Calculated properties

Q: What does r²SCAN+rVV10 give for C8H8Cl2CoN2S2 (C2/c)?
A: The N 2p orbital occupancy per atom is 3.9, the occupied N 2p band centre relative to the VBM is -6.83 eV, the H 1s orbital occupancy per atom is 0.6, the occupied H 1s band centre relative to the VBM is -7.22 eV, the Co 3d orbital occupancy per atom is 7.4 and the occupied Co 3d band centre relative to the VBM is -2.24 eV.

Q: What does r²SCAN give for SrScSn (P4/nmm)?
A: The electric field gradient Vzz at Sr is -0.95 ×10²¹ V/m², the Sr quadrupolar asymmetry parameter ηQ is 0.00, the Sr NQCC (absolute value) is 7.03 MHz, the highest Sr NQR frequency is 1.17 MHz, the electric field gradient Vzz at Sc is 0.96 ×10²¹ V/m² and the Sc quadrupolar asymmetry parameter ηQ is 0.00.

Q: What does r²SCAN give for a zinc atom occupying a calcium lattice site in Ca1 O6 Sn1 Y2 (R3) (1/4 substitution)?
A: The unit-cell edge length a is 5.647 angstrom, the length of lattice vector c is 14.92 angstrom, the average distance from the impurity site to the 6 nearest atoms is 2.368 angstrom and the change in average atomic volume is -1.062 %.

Task: estimate the r²SCAN with HSE06 band edges result for F on O's site in tetragonal zircon BiVO4 (I41/amd) (remark: further charges may be stable).
Answer: emission FWHM at 300 K for hole capture in charge state 0 0.72 eV

Q: What does r²SCAN give for Fe2 Pd9 Sb1 (P4/mmm)?
A: The Fe 3d orbital occupancy per atom is 6.3, the occupied Fe 3d band center relative to the Fermi level is -4.20 eV, the Pd 4d orbital occupancy per atom is 9.3, the occupied Pd 4d band center relative to the Fermi level is -2.94 eV, the Sb 5s orbital occupancy per atom is 1.6 and the occupied Sb 5s band center relative to the Fermi level is -9.94 eV.

Task: estimate the r²SCAN result for the 57Fe Mössbauer spectrum of FeAsP (Pmn21).
Answer: Fe isomer shift relative to α-Fe 0.14 mm/s, Fe Mössbauer ΔEQ 1.97 mm/s, electric field gradient Vzz at Fe 10.3 ×10²¹ V/m² and Fe quadrupolar asymmetry parameter ηQ 0.98

Task: estimate the r²SCAN result for O1 Sc4 (Cmce).
Answer: Sc-3d N(EF) per eV per Sc atom 0.86 and O-2p N(EF) per eV per O atom 0.036

Task: estimate the r²SCAN result for Ga2 Li1 Mg1 Ni1 Zn1 (P3m1).
Answer: mass density 5.49 g/cm3, formation energy ΔEcp relative to the most competing phases 111 meV atom⁻¹, E_coh 2.74 eV/atom and density of states at the Fermi level 0.31 per eV per atom

Task: estimate the r²SCAN result for amorphous Sn66Zn15Ga12Ge7 oxide (remark: a learned potential made the glass).
Answer: dielectric constant κ (static) 13.633

Q: What does SevenNet-l3i5 (machine-learned potential) give for As1 B4 N2 P1 (R3m) (uniaxial strain ε = +1.6% along [11-20])?
A: The lowest zone-center optical phonon frequency (negative if imaginary) is 136.7 cm⁻¹.

Task: estimate the MACE-MPA-0 (machine-learned potential) result for As1 Cu3 O2 Se2 (C2).
Answer: E_f -0.5 eV/atom

Q: What does r²SCAN+rVV10 give for Br1 Eu1 I1 (Pnma) (T = 600 K)?
A: The phonon frequency below which 50% of the heat is carried is 35 cm⁻¹ and the phonon frequency below which 90% of the heat is carried is 73 cm⁻¹.